Computed values

At the r²SCAN level, paired Bi-on-Ir and Ir-on-Bi antisites in bismuth iridium oxide Bi₂IrO₆ (Pc, #7) (charge: 0) shows an energy to exchange two nearby atoms of 1.59 eV.